At the r2SCAN meta-GGA level, CoBe2 (space group Cmcm) shows an energy above the convex hull of 2 meV per atom, a cohesive energy Ec of 4.33 eV atom⁻¹, a N(EF) of 0.30 per eV per atom, a γ_bare of 2.13 mJ/(mol K²) and a D_calc of 5.16 g/cm^3.
At the r2SCAN meta-GGA level, WCr2Pt8 (space group Immm) shows an energy above the convex hull of 74 meV per atom, a cohesive energy Ec of 5.77 eV atom⁻¹, a N(EF) of 0.54 per eV per atom, a γ_bare of 13.9 mJ/(mol K²), a D_calc of 17.77 g/cm^3 and a formation energy with SOC of -0.254 eV atom⁻¹.
At the r²SCAN+rVV10 level, Sr2CuAl (space group R3m) shows an energy above the convex hull of 69 meV per atom, a cohesive energy Ec of 3.06 eV atom⁻¹, a N(EF) of 0.69 per eV per atom, a γ_bare of 6.52 mJ/(mol K²) and a D_calc of 3.27 g/cm^3.
According to r2SCAN meta-GGA, LiAsSe2 (space group Cc) has a CV at 50 K of 35.6 J/(mol K), a CV at 100 K of 67.2 J/(mol K), a CV at 200 K of 88.8 J/(mol K), a CV at 298 K of 94.4 J/(mol K), a CV at 600 K of 98.4 J/(mol K) and a CV at 1000 K of 99.2 J/(mol K).
According to r²SCAN+rVV10, La8GeBi3Te4 (space group R-3m) has an energy above the convex hull of 12 meV per atom, a cohesive energy Ec of 5.05 eV atom⁻¹, a N(EF) of 0.44 per eV per atom, a γ_bare of 16.5 mJ/(mol K²), a D_calc of 6.99 g/cm^3 and a formation energy with SOC of -1.568 eV atom⁻¹.
According to r²SCAN+U, K2Co(HPO3)2·2H2O (space group C2/m) has a CV at 50 K of 65 J/(mol K), a CV at 100 K of 144 J/(mol K), a CV at 200 K of 224 J/(mol K), a CV at 298 K of 276 J/(mol K), a CV at 600 K of 361 J/(mol K) and a CV at 1000 K of 408 J/(mol K).
At the r2SCAN meta-GGA level, Sc4In2CN (space group P-3m1) shows an energy above the convex hull of 59 meV per atom, a cohesive energy Ec of 5.17 eV atom⁻¹, a N(EF) of 0.43 per eV per atom, a γ_bare of 8.24 mJ/(mol K²) and a D_calc of 5.07 g/cm^3.
According to PBEsol+DMFT, CrFe4Rh (space group F-43m) (+1.5% biaxial strain in the (001) plane) has an electronic specific heat coefficient Cel/T of 143.16 mJ/(mol K²).
According to r2SCAN meta-GGA, YTiN2 (space group R-3m) has an energy above the convex hull of 120 meV per atom, a cohesive energy Ec of 6.43 eV atom⁻¹, a N(EF) of 0.33 per eV per atom, a γ_bare of 3.08 mJ/(mol K²) and a D_calc of 5.83 g/cm^3.
According to r2SCAN meta-GGA, SrCaAl2 (space group Cmcm) has an energy above the convex hull of 60 meV per atom, a cohesive energy Ec of 2.98 eV atom⁻¹, a N(EF) of 0.41 per eV per atom, a γ_bare of 3.84 mJ/(mol K²) and a D_calc of 2.17 g/cm^3.
At the r²SCAN+U level, Ni5O8 (space group R-3m) shows a CV at 50 K of 16 J/(mol K), a CV at 100 K of 60 J/(mol K), a CV at 200 K of 159 J/(mol K), a CV at 298 K of 224 J/(mol K), a CV at 600 K of 294 J/(mol K) and a CV at 1000 K of 312 J/(mol K).
At the r2SCAN meta-GGA level, Zr2CuN (space group Cmcm) shows an energy above the convex hull of 36 meV per atom, a cohesive energy Ec of 6.08 eV atom⁻¹, a N(EF) of 0.34 per eV per atom, a γ_bare of 3.20 mJ/(mol K²) and a D_calc of 7.22 g/cm^3.
According to r2SCAN meta-GGA, Ti5MnFe4 (space group P4/mmm) has an energy above the convex hull of 7 meV per atom, a cohesive energy Ec of 4.74 eV atom⁻¹, a N(EF) of 0.32 per eV per atom, a γ_bare of 7.6 mJ/(mol K²) and a D_calc of 6.73 g/cm^3.
According to r²SCAN+rVV10, harmonic, at constant volume, Ag4CuI5 (space group I-4) (element: Ag) has an isochoric heat capacity at 298 K from r2SCAN harmonic lattice dynamics of 245 J/(mol K).
According to PBEsol+DMFT, L12 TiPt3 (space group Pm-3m) (at 8 GPa) has an electronic specific heat coefficient Cel/T of 2.984 mJ/(mol K²).
At the r2SCAN meta-GGA level, MgCo4P2 (space group P42/mnm) shows an energy above the convex hull of 94 meV per atom, a cohesive energy Ec of 4.29 eV atom⁻¹, a N(EF) of 0.58 per eV per atom, a γ_bare of 9.59 mJ/(mol K²) and a D_calc of 6.51 g/cm^3.